Calculated properties

DFT-r2SCAN gives Al in place of Si at the interface of NiSi(100) on Si(111) (1.3×10¹⁴ per cm²) (remark: the contact is strongly strained; an idealized interface; this method failed its lab check) an energy on the substitutional site in the interior of Si relative to the main interface site of 1.54 eV, a relative energy ΔE (Si site, Si atomic layer 6, main interface site = 0) of 1.31 eV, a substitutional impurity energy in the third atomic plane of silicon, referenced to the principal interface site of 0.88 eV, an energy at the substitutional site in the second Si atomic layer relative to the main interface site of 0.21 eV, an energy of the substitutional solute in the first atomic layer on the Si side, relative to the primary interface site of 0.44 eV and an E(Si site, 2nd NiSi atomic layer) − E(main interface site) of 0.00 eV.